We ran r2SCAN on Bi3O4Cl (I23, no. 197) and found that its volume of the unit cell is 1217 Å³ and its number of formula units Z is 8.